Simulation summary

Calculations on TiAs2Te6 [C2/m] with r2SCAN+rVV10 yield a ρλ along the worst axis of 52.6 ×10⁻¹⁶ Ω m². With r²SCAN, we obtain for monoclinic Sr4IrPd [C2/c] a ρλ along the worst axis of 56.6 ×10⁻¹⁶ Ω m². Calculations on La6RuRh2Pt [R3] with r²SCAN yield a ρλ along the worst axis of 37.9 ×10⁻¹⁶ Ω m². Calculations on tetragonal Zr2Nb2Rh [I4/mmm] with r²SCAN yield a ρλ along the worst axis of 21.7 ×10⁻¹⁶ Ω m². With r²SCAN, we obtain for orthorhombic CaZn2Al5 [Immm] a ρλ along the worst axis of 30.6 ×10⁻¹⁶ Ω m². Calculations on α-UB2C with r²SCAN yield a ρλ along the worst axis of 41.4 ×10⁻¹⁶ Ω m². Calculations on La4RhGa3 [Pmm2] with r²SCAN yield a ρλ along the worst axis of 36.7 ×10⁻¹⁶ Ω m² and a spin polarization of the current of -7 %. Calculations on monoclinic Y4Co2Ga5 [P2/m] with r²SCAN yield a ρλ along the worst axis of 43.2 ×10⁻¹⁶ Ω m². With r²SCAN, we obtain for rhombohedral Sc4P3 [R-3m] a ρλ along the worst axis of 198 ×10⁻¹⁶ Ω m². With r²SCAN, we obtain for tetragonal LaPdGa5 [P4/mmm] a ρλ along the worst axis of 17.3 ×10⁻¹⁶ Ω m². Calculations on rhombohedral Pd2Sn4Sb [R-3m] with r²SCAN yield a ρλ along the worst axis of 12.1 ×10⁻¹⁶ Ω m². Calculations on monoclinic La4Ru2Ag5 [P2/m] with r²SCAN yield a ρλ along the worst axis of 33.5 ×10⁻¹⁶ Ω m². Calculations on monoclinic Sr3NiAg [C2/m] with r²SCAN yield a ρλ along the worst axis of 41.2 ×10⁻¹⁶ Ω m² and a spin polarization of the current of 6 %. Calculations on hexagonal CaNi3B2 [P6_422] with r²SCAN yield a ρλ along the worst axis of 56.1 ×10⁻¹⁶ Ω m². Calculations on orthorhombic Ba2Rh3 [Cmce] with r²SCAN yield a ρλ along the worst axis of 158 ×10⁻¹⁶ Ω m². Calculations on orthorhombic Y2IrSn6 [Cmmm] with r²SCAN yield a ρλ along the worst axis of 31.3 ×10⁻¹⁶ Ω m². Calculations on SmAgAs2 [Pnma] with r²SCAN yield a ρλ along the worst axis of 553 ×10⁻¹⁶ Ω m². With r²SCAN, we obtain for Ca8Rh2Ga [Cm] a ρλ along the worst axis of 32.6 ×10⁻¹⁶ Ω m². With r²SCAN, we obtain for orthorhombic TaNb12Pd3 [Pmmm] a ρλ along the worst axis of 29.4 ×10⁻¹⁶ Ω m². With r²SCAN, we obtain for monoclinic Y6Se5S [C2/m] a ρλ along the worst axis of 46.0 ×10⁻¹⁶ Ω m². With r2SCAN+U, we obtain for monoclinic Ac2BiNiO6 [C2/m] a ρλ along the worst axis of 128 ×10⁻¹⁶ Ω m² and a spin polarization of the current of 39 %. With r²SCAN, we obtain for hexagonal BaIn3 [P6_3/mmc] a ρλ along the worst axis of 30.0 ×10⁻¹⁶ Ω m². With r²SCAN, we obtain for LaY6Al2 [C2/m] a ρλ along the worst axis of 121 ×10⁻¹⁶ Ω m². With r²SCAN, we obtain for tetragonal Mn3GeN [I4/mcm] a ρλ along the worst axis of 21.6 ×10⁻¹⁶ Ω m² and a spin polarization of the current of -1 %. Calculations on SrAu6Si2 [P4/mmm] with r²SCAN yield a ρλ along the worst axis of 24.0 ×10⁻¹⁶ Ω m². With r²SCAN, we obtain for orthorhombic Dy3Cu4Si4 [Immm] a ρλ along the worst axis of 49.0 ×10⁻¹⁶ Ω m². Calculations on orthorhombic MgPd6Zn5 [Cmmm] with r²SCAN yield a ρλ along the worst axis of 16.4 ×10⁻¹⁶ Ω m². Calculations on hexagonal Hf6PdBi2 [P-62m] with r²SCAN yield a ρλ along the worst axis of 85.8 ×10⁻¹⁶ Ω m². With r²SCAN, we obtain for Y2CoGaC [P4/mmm] a ρλ along the worst axis of 28.7 ×10⁻¹⁶ Ω m². With r²SCAN, we obtain for monoclinic Ca2Cu2Zn3 [C2/m] a ρλ along the worst axis of 18.1 ×10⁻¹⁶ Ω m². With r2SCAN+rVV10, we obtain for monoclinic NaAuSnTe2 [P2/c] a ρλ along the worst axis of 433 ×10⁻¹⁶ Ω m². With r²SCAN, we obtain for monoclinic Pd8Au2Sn [C2/m] a ρλ along the worst axis of 17.7 ×10⁻¹⁶ Ω m².